Calculated properties

Formula	Theory	Remark	Insulator density [g/cm³]	Insulator's optical permittivity
a-AlGaO3/GaAs stack	r²SCAN	a learned potential made the glass; this method failed its lab check	3.887	2.937
a-Ta0.8Si0.2O2.4/Si stack	r²SCAN	a learned potential made the glass; this method failed its lab check	5.879	3.492